Computed values

Nb<sub>3</sub>VO<sub>8</sub> (C222) by PBEsol => unit-cell volume 270.7 Å³, number of atoms in the cell 24
Hf<sub>3</sub>PtCu<sub>2</sub> (P4/mmm) by r2SCAN+SOC => volume of the conventional unit cell 102.7 Å³, number of atoms in the cell 6
Ir<sub>2</sub>GeB<sub>2</sub> (I4/mmm) by LDA => unit cell volume (10 atoms) 114.6 Å³, volume per atom 11.46 Å³
TaNbNi<sub>10</sub> (P-1) by PET-OMat-S (machine-learned potential) => cell volume (12 atoms) 142.0 Å³